Sc5HfIr6 [Immm] was studied in r2SCAN, where its E above hull equals 7 meV atom⁻¹, its cohesive energy Ec equals 6.87 eV/atom, its D(EF) equals 0.51 per eV per atom, its γ_band equals 14.5 mJ/(mol K²), its ρ equals 12.84 g/cc and its formation energy with SOC equals -1.087 eV/atom.

Within r2SCAN+rVV10, monoclinic Ba₆As₃Se [P2₁/c] is found to have an E above hull of 106 meV atom⁻¹, a cohesive energy Ec of 3.93 eV/atom, a D(EF) of 0.33 per eV per atom, a γ_band of 7.7 mJ/(mol K²) and a ρ of 4.65 g/cc.

tetragonal AlZn₃Cu₄Ca₂ [P4̄m2] was studied in r2SCAN, where its E above hull equals 70 meV atom⁻¹, its cohesive energy Ec equals 2.96 eV/atom, its D(EF) equals 0.50 per eV per atom, its γ_band equals 11.8 mJ/(mol K²) and its ρ equals 5.34 g/cc.

rhombohedral Co₄LaCa [R3m] was studied in r2SCAN, where its E above hull equals 172 meV atom⁻¹, its cohesive energy Ec equals 4.01 eV/atom, its D(EF) equals 0.32 per eV per atom, its γ_band equals 4.50 mJ/(mol K²) and its ρ equals 6.95 g/cc.

hexagonal Pt₂Pd₃Sr [P6/mmm] was studied in r2SCAN, where its E above hull equals 78 meV atom⁻¹, its cohesive energy Ec equals 4.67 eV/atom, its D(EF) equals 0.81 per eV per atom, its γ_band equals 11.40 mJ/(mol K²), its ρ equals 11.81 g/cc and its formation energy with SOC equals -0.412 eV/atom.

Within r2SCAN, cubic MnMoSb [F4̄3m] is found to have an E above hull of 284 meV atom⁻¹, a cohesive energy Ec of 3.67 eV/atom, a D(EF) of 0.07 per eV per atom, a γ_band of 0.48 mJ/(mol K²), a ρ of 8.87 g/cc and a formation energy with SOC of 0.131 eV/atom.

Within r2SCAN, monoclinic Pt₂Pd₈Ir [C2/m] is found to have an E above hull of 58 meV atom⁻¹, a cohesive energy Ec of 4.62 eV/atom, a D(EF) of 1.35 per eV per atom, a γ_band of 35.0 mJ/(mol K²), a ρ of 14.51 g/cc and a formation energy with SOC of 0.026 eV/atom.

Within r2SCAN, tetragonal SnRu₄Y₅ [P4/mmm] is found to have an E above hull of 62 meV atom⁻¹, a cohesive energy Ec of 5.31 eV/atom, a D(EF) of 0.47 per eV per atom, a γ_band of 11.0 mJ/(mol K²), a ρ of 7.67 g/cc and a formation energy with SOC of -0.405 eV/atom.

tetragonal EuSi₂ [I4₁/amd] was studied in r2SCAN, where its E above hull equals 0.0 meV atom⁻¹, its cohesive energy Ec equals 4.41 eV/atom, its D(EF) equals 0.34 per eV per atom, its γ_band equals 2.43 mJ/(mol K²) and its ρ equals 5.55 g/cc. As measured, it has a density of 5.46 g/cm³ (tetragonal).

Within r2SCAN, orthorhombic SnAl₂La₆ [Immm] is found to have an E above hull of 72 meV atom⁻¹, a cohesive energy Ec of 4.18 eV/atom, a D(EF) of 0.89 per eV per atom, a γ_band of 18.99 mJ/(mol K²), a ρ of 5.59 g/cc and a formation energy with SOC of -0.396 eV/atom.

Within r2SCAN+rVV10, monoclinic Pu₅NaBr₁₂ [C2/m] is found to have an E above hull of 37 meV atom⁻¹, a cohesive energy Ec of 3.91 eV/atom, a D(EF) of 0.66 per eV per atom, a γ_band of 27.9 mJ/(mol K²), a ρ of 6.02 g/cc and a formation energy with SOC of -1.752 eV/atom.

tetragonal Ga₂CuPdSr [P4/nmm] was studied in r2SCAN, where its E above hull equals 35 meV atom⁻¹, its cohesive energy Ec equals 3.62 eV/atom, its D(EF) equals 0.50 per eV per atom, its γ_band equals 5.85 mJ/(mol K²) and its ρ equals 6.89 g/cc.

Within r2SCAN+rVV10, rhombohedral SnCr₄Te₈ [R3̄m] is found to have an E above hull of 56 meV atom⁻¹, a cohesive energy Ec of 3.30 eV/atom, a D(EF) of 0.37 per eV per atom, a γ_band of 11.2 mJ/(mol K²), a ρ of 5.99 g/cc and a formation energy with SOC of -0.345 eV/atom.

Within r2SCAN, tetragonal Cu₃Ni [P4/mmm] is found to have an E above hull of 29 meV atom⁻¹, a cohesive energy Ec of 4.05 eV/atom, a D(EF) of 0.50 per eV per atom, a γ_band of 4.72 mJ/(mol K²) and a ρ of 9.30 g/cc.

Within r2SCAN, rhombohedral ZnIr₂CoSc₄ [R3̄m] is found to have an E above hull of 8 meV atom⁻¹, a cohesive energy Ec of 5.34 eV/atom, a D(EF) of 0.38 per eV per atom, a γ_band of 7.20 mJ/(mol K²), a ρ of 8.52 g/cc and a formation energy with SOC of -0.763 eV/atom.

rhombohedral RuLa₂Ba [R3m] was studied in r2SCAN, where its E above hull equals 66 meV atom⁻¹, its cohesive energy Ec equals 4.22 eV/atom, its D(EF) equals 0.44 per eV per atom, its γ_band equals 4.12 mJ/(mol K²) and its ρ equals 5.47 g/cc.

Within r2SCAN, tetragonal Sn₆Au₄La [I4̄2m] is found to have an E above hull of 85 meV atom⁻¹, a cohesive energy Ec of 3.65 eV/atom, a D(EF) of 0.48 per eV per atom, a γ_band of 12.4 mJ/(mol K²), a ρ of 9.60 g/cc and a formation energy with SOC of -0.284 eV/atom.

VMn2Zn [P4/mmm] was studied in r2SCAN, where its E above hull equals 0.0 meV atom⁻¹, its cohesive energy Ec equals 3.40 eV/atom, its D(EF) equals 0.22 per eV per atom, its γ_band equals 2.12 mJ/(mol K²) and its ρ equals 6.68 g/cc.

Within r2SCAN, tetragonal Ni₃FeY₂Ge₄ [P4̄m2] is found to have an E above hull of 20 meV atom⁻¹, a cohesive energy Ec of 4.88 eV/atom, a D(EF) of 0.40 per eV per atom, a γ_band of 9.5 mJ/(mol K²) and a ρ of 7.27 g/cc.

Within r2SCAN, tetragonal Al₄Si [I4/m] is found to have an E above hull of 119 meV atom⁻¹, a cohesive energy Ec of 3.69 eV/atom, a D(EF) of 0.40 per eV per atom, a γ_band of 4.70 mJ/(mol K²) and a ρ of 2.93 g/cc.

Within r2SCAN, tetragonal Ru₂LaSi₂N [I4/mmm] is found to have an E above hull of 5 meV atom⁻¹, a cohesive energy Ec of 6.14 eV/atom, a D(EF) of 0.22 per eV per atom, a γ_band of 3.12 mJ/(mol K²) and a ρ of 7.10 g/cc.

trigonal In₂Cu₂Mg [P3̄m1] was studied in r2SCAN, where its E above hull equals 0.0 meV atom⁻¹, its cohesive energy Ec equals 2.98 eV/atom, its D(EF) equals 0.17 per eV per atom, its γ_band equals 2.05 mJ/(mol K²) and its ρ equals 6.94 g/cc.

TaNb6Ir [Pm-3] was studied in r2SCAN, where its E above hull equals 31 meV atom⁻¹, its cohesive energy Ec equals 6.93 eV/atom, its D(EF) equals 1.00 per eV per atom, its γ_band equals 18.80 mJ/(mol K²), its ρ equals 10.92 g/cc and its formation energy with SOC equals -0.234 eV/atom.

rhombohedral ZnPdNiBa [R3m] was studied in r2SCAN, where its E above hull equals 71 meV atom⁻¹, its cohesive energy Ec equals 3.42 eV/atom, its D(EF) equals 0.52 per eV per atom, its γ_band equals 4.88 mJ/(mol K²) and its ρ equals 6.85 g/cc.